With DFT-r2SCAN, we obtain for Cu2HgSnTe3Se (#8) a net moment of 0.00 μB/formula unit.
Calculations on BaY2BeO5 (#140) with DFT-r2SCAN yield a net magnetic moment of 0.00 μB/formula unit.
With r²SCAN+rVV10, we obtain for RbBi5Te8 (#12) a magnetic moment of 0.00 μB per formula unit.
With DFT-r2SCAN, we obtain for Cr6C (#123) a total spin moment per formula unit of 1.51 μB.
Calculations on Ba(BF4)2 (barium tetrafluoroborate) (#34) with DFT-r2SCAN yield a net moment of 0.00 μB/formula unit.
Calculations on LiAuBr4 (#112) with DFT-HSE06 yield a total spin moment per formula unit of 0.00 μB.
Calculations on KCd2SbSe4 (C2) with r²SCAN+rVV10 yield a total magnetic moment of 0.00 μB/formula unit.
Calculations on PbFeCO2 (#123) with LAK (remark: another spin order may be lower) yield a magnetic moment of 1.89 μB/formula unit.
With DFT-r2SCAN, we obtain for RbCN (#59) a total magnetic moment of 0.00 μB/formula unit.
Calculations on CrCoAs (P-62m) with DFT-r2SCAN yield a total magnetic moment of 4.27 μB per formula unit.
Calculations on MnCo3 (#187) with r²SCAN+SOC yield a total magnetic moment of 7.95 μB per formula unit.
Calculations on SnSe2 (I-42d) with r²SCAN+rVV10 yield a total spin moment of 0.00 μB per formula unit.
With MS2, we obtain for Be3Mn4Si3O12S (P-43n) (remark: in its own antiferromagnetic order) a total magnetic moment of 0.00 μB/formula unit.
With r²SCAN+rVV10, we obtain for SnSe3 (#11) a net magnetic moment of 0.00 μB per formula unit.
Calculations on Sn2TiNbO6 (#123) with DFT-PBE yield a total magnetic moment of 0.13 μB per formula unit.
With DFT-HSE06, we obtain for Ag2Ga2Se3S (#5) a total spin moment per formula unit of 0.00 μB.
With DFT-r2SCAN, we obtain for Al(HF2)F2 (P21/c) a magnetic moment of 0.00 μB/formula unit.
With r²SCAN+rVV10, we obtain for Nb5Tl2Te2 (#139) a net magnetic moment of 0.00 μB per formula unit.
Calculations on CaZn2 (#194) with DFT-r2SCAN yield a total magnetic moment of 0.00 μB per formula unit.
With DFT-PBEsol, we obtain for Fe6Al5Ga3 (#6) (remark: another spin order may be lower) a net moment m per formula unit of 7.70 μB.
With r²SCAN+rVV10, we obtain for Li2Te (dilithium telluride) (#62) a total magnetic moment per formula unit of 0.00 μB.
Calculations on La2YSe3Cl3 (P-62m) with DFT-PBE yield a magnetic moment of 0.00 μB/formula unit.
With DFT-PBE, we obtain for LiB6 (lithium hexaboride) (#221) a magnetic moment of 0.00 μB per formula unit.
With DFT-PBE, we obtain for CaSb2O6 (calcium metaantimonate) (#136) a magnetic moment of 0.00 μB/formula unit.